r2SCAN run on IrAu₃Zn₆ (P2₁/m) finished: energy above the convex hull = 47 meV atom⁻¹, cohesive energy = 2.83 eV per atom, density of states at the Fermi energy = 0.25 per eV per atom, bare Sommerfeld coefficient = 5.9 mJ/(mol K²), theoretical density = 12.99 g/cm3, E_form (SOC) = -0.203 eV per atom